Simulation summary

G0W0@r2SCAN gives β-niobium oxynitride a calculated Eg,dir − Eg (G0W0, no excitonic effects) of 0.17 eV. r2SCAN+rVV10 predicts that CdRb6Br8F32 (P422, #89) has a ρ of 3.66 g/cm^3 and a cohesive energy (E_coh) of 2.66 eV/atom. PBE0@PBE predicts that HfSiSe4 (I4_1/amd, #141) has a calculated VBM–CBM gap of 2.29 eV. r2SCAN+rVV10 gives CuRbO2 (Pmmm, #47) a net magnetization of 0.00 μ_B/atom. r2SCAN+rVV10 predicts that Th2SrGeSe3 (Cc, #9) has a bulk modulus of 71 GPa. GGA-PBEsol gives AlW2N (P6_3/mmc, #194) a density of states within about 0.2 eV of the Fermi energy of 0.502 states/eV per atom. r2SCAN+rVV10 gives Na2KBAs2 (I4/mmm, #139) (remark: without LO-TO splitting) a highest-frequency Γ mode without LO–TO splitting of 1037 1/cm. r²SCAN gives V2ZrB6 (P6/mmm, #191) a heat of formation of -0.83 eV/atom. GGA-PBEsol gives GaBAs2 (P-4m2) a directional harmonic mean hole mass ⟨1/mh*⟩⁻¹ of 0.159 mₑ, a G_VRH of 67.15 GPa, a Young's modulus (Voigt–Reuss–Hill average) of 163.6 GPa, an elastic stiffness coefficient c11 of 193.1 GPa and an elastic stiffness coefficient c12 of 29.19 GPa. PBE+D3(BJ) gives a nanosheet of alpha-stannous oxide (P4/nmm, #129) (2-layer stack) an energy of cleavage of 0.57 J/m2. LDA predicts that a P(S) center (site 1 of 5) in zinc sulphide (ZnS) (Cm, #8) (1 in every 15 substituted) has a calculated largest gap near EF of 1.942 eV and a calculated energy gap between occupied and unoccupied states of 0.000 eV. As measured, undoped ZnS (phase not stated) has a band gap of 3.7 eV (0 K). HSE predicts that Zr3LuTlS8 (Cm, #8) has a calculated minimum vertical gap between the valence and conduction bands of 1.99 eV. a study of an altermagnet's splitting in HSE06 (with r2SCAN's k-mesh correction) predicts that Mn2OSe (P-4m2, #115) has an average altermagnetic splitting ⟨ΔE⟩ from HSE06 of 0.628 eV. GGA-PBEsol gives MgSrGe (P-6m2, #187) a θD^el of 270.2 K. r2SCAN+rVV10 predicts that Co3S2Br2 (P-4m2) has a heat of formation of -0.53 eV/atom. HSE predicts that Rb2Ge2Se5 (Cmcm) has a calculated minimum vertical gap between the valence and conduction bands of 2.96 eV. DFT (r2SCAN) predicts that MnB2O4 (C2/c, #15) (start: r²SCAN) has a r2SCAN mean-field band gap underlying one-shot GW of 3.62 eV. GGA-PBE predicts that LuTlS2 (R-3m, #166) has a ρ of 7.22 g/cm^3, a formation energy ΔEcp relative to the most competing phases of -57 meV per atom and a cohesive energy (E_coh) of 4.53 eV/atom. HSE predicts that K2AgC2N2 (P-1, #2) has a calculated minimum vertical gap between the valence and conduction bands of 3.22 eV. r²SCAN predicts that Na2LiBe2F7 (P-421m) has an electronic contribution to the dielectric constant from r2SCAN of 1.78. GGA-PBE gives lead(II) selenide (PbSe) (I4/m, #87) a ρ of 7.24 g/cm^3, a formation energy ΔEcp relative to the most competing phases of 85 meV per atom and a cohesive energy (E_coh) of 3.26 eV/atom. Experiment gives PbSe (Fm-3m) a cohesive energy of 2.71 eV per atom (heats of formation). Experiment gives PbSe (NaCl type, Fm-3m) a density of 8.274 g/cm³ (300 K). r²SCAN gives NpSrN3 (Pm-3m, #221) a ρ of 8.29 g/cm^3, a formation energy ΔEcp relative to the most competing phases of 57 meV per atom and a cohesive energy (E_coh) of 5.22 eV/atom. PBEsol+DMFT at 600 K, paramagnetic predicts that Cu2Li3O4 (C2/m, #12) (double counting: following, kelvin: 600) has a charge gap of the paramagnetic DMFT solution of 0.0 eV, a ratio of the DMFT effective mass to the band mass of 2.2, an electronic specific heat coefficient γ per formula unit from dynamical mean-field theory of 30.9 mJ/(mol K²), a maximum persistent local moment μ_loc (one Cartesian component, paramagnetic DMFT) of 0.4 μ_B and a highest DMFT-calculated instantaneous local moment along the quantization axis of 0.87 μ_B. r2SCAN+rVV10 predicts that SnCsH3 (R3m, #160) has a volume per atom of 21.6 Å³/atom. GGA-PBEsol predicts that AlPt5P (P4/mmm, #123) has a volume per atom of 14.8 Å³/atom. r²SCAN predicts that NaCaNiH6 (F-43m) has a net magnetization of 0.00 μ_B/atom. Boltzmann equation in PET-MAD, on a structure that the potential relaxed and DFT didn't predicts that Pd3K2S4 (Fddd, #70) (temperature: 300) has a fractional contribution of the wave-like channel to κph at T = 300 K from the BTE using a machine-learning potential (MLP) of 14 %, a relative weight of the four-phonon channel in the scattering of phonons that carry heat, from MLIP-based Boltzmann transport at 300 K of 17 % and a phonon mean free path at 50% cumulative lattice thermal conductivity at 300 K (BTE, machine-learning potential) of 4.8 nm. MACE-MPA-0 (machine-learned potential) gives Heusler TiRu2Al (Fm-3m) a heat of formation of -0.78 eV/atom. r²SCAN gives NbZn2 (Fd-3m) a polycrystalline Poisson's ratio ν (Hill average) of 0.241, a polycrystalline longitudinal sound velocity of 5.838 km s⁻¹, an aggregate shear-wave velocity VS of 3.410 km s⁻¹ and a θD^el of 459.4 K. r²SCAN predicts that NiMgP (P-6m2, #187) has a net magnetization of 0.00 μ_B/atom. GGA-PBEsol gives Pb2AgLa (P4/nmm, #129) (fixed LaAgSb2 cell) a density of states within about 0.2 eV of the Fermi energy of 0.556 states/eV per atom. SCAN gives antifluorite magnesium silicide a lowest q = 0 optical phonon frequency ν_opt (minus sign if imaginary) of 267.9 1/cm.